Calculated properties

DFT (PBEsol) gives Ni3Pd in I4/mmm a polycrystalline transverse sound velocity of 3.051 km s⁻¹ and an elastic Debye temperature θD of 449.7 K. HSE06 with spin–orbit coupling gives the junction between In0.6875Ga0.3125As0.5625P0.4375 and In0.3125Al0.25Ga0.4375As on InP(001) a conduction band discontinuity ΔEc (positive if higher in the second layer) of 0.212 eV, a valence band discontinuity ΔEv (positive if higher in the first layer) of -0.082 eV, a calculated energy gap of the first layer of 0.884 eV and a calculated energy gap of the second layer of 1.014 eV. DD-r2SCANH with spin-orbit coupling gives CsCuZrSe3 in Cmcm an energy by which the lowest direct gap exceeds the band gap with the DD-r2SCANH functional of 0.00 eV. hybrid DFT (HSE06) gives UFe4Si4 in I4/m (remark: not the ground state) a net spin moment of 0.23 μB per atom. r2SCAN+rVV10 gives PdF5 in C2/c a modulus of rigidity of 17.2 GPa, a Young modulus of 43.2 GPa, a Poisson's ratio ν of 0.25, a theoretical density of 4.61 g/cc, a bulk modulus of elasticity of 24.6 GPa and a universal anisotropy index (5G_V/GR + KV/KR − 6) of 2.0. DFT (r2SCAN) gives MgS in P4_2/mnm (+2% equibiaxial strain in (110)) a wavenumber of the lowest-lying optical phonon at the Brillouin zone centre (negative if imaginary) of 64.08 cm⁻¹, a lattice thermal conductivity (κxx + κyy + κzz)/3 at 300 K of 21.85 W/m·K, a lattice contribution to the thermal conductivity normal to the c axis at 300 K of 19.03 W/m·K, a lattice thermal conductivity in the c direction at 300 K of 27.49 W/m·K and a mean phonon thermal conductivity κph at 300 K, excluding phonon-isotope scattering of 22.66 W/m·K. r2SCAN with spin–orbit coupling predicts that CuBSe2 in C2/m (remark: The undoped crystal's own electrons and holes change the coefficient by 10 μV/K or more up to 10²¹ per cm³ at 300 K, up to 10²¹ at 600 K and up to 10²¹ at 900 K, and the second set's often at heavier doping and lower temperature too. Those values hang on the overlap, and on giving electrons and holes the same relaxation time. r2SCAN can close a real gap) has a smallest principal value of intrinsic σ/τ at 300 K of 35 ×10¹⁸ per Ω m s, a smallest principal value of intrinsic σ/τ at 600 K of 37 ×10¹⁸ per Ω m s and a smallest principal value of intrinsic σ/τ at 900 K of 40 ×10¹⁸ per Ω m s. hybrid DFT (HSE06) predicts that Sb on Sn's site next to a vacancy of Sn in rutile SnO2 in P42/mnm (remark: the host may rearrange around Sb_Sn–v_Sn(0); Sb_Sn–v_Sn can rearrange into a lower defect) has a spin magnetic moment in the 0 charge state of 1 Bohr magnetons. r2SCAN+rVV10 with HSE06 band edges predicts that a missing mercury atom in CuHg2AlSe4 in I-4 (Wyckoff site 2c, atomic coordinates 0, 0.5, 0.25) has an E(0/-) - E_VBM of 0.02 eV, an E_CBM - E(0/-) of 0.85 eV, an E(-/2-) - E_VBM of 0.09 eV and an E_CBM - E(-/2-) of 0.78 eV. MACE-MPA-0 (machine-learned potential) gives MoCo5 in Cmmm (+1.5% equibiaxial strain in (100)) an atomic volume of 11.6 Å^3/atom. DFT (r2SCAN) predicts that Mg2Cd2ZnSe5 in I-4m2 has a wavenumber of the lowest-lying optical phonon at the Brillouin zone centre (negative if imaginary) of 37.44 cm⁻¹, a lattice thermal conductivity (κxx + κyy + κzz)/3 at 300 K of 5.457 W/m·K, a lattice contribution to the thermal conductivity normal to the c axis at 300 K of 6.325 W/m·K and a mean phonon thermal conductivity κph at 300 K, excluding phonon-isotope scattering of 5.632 W/m·K. DFT (r2SCAN) predicts that δ′-LiAl3 has a ΔHf of -0.08 eV/atom.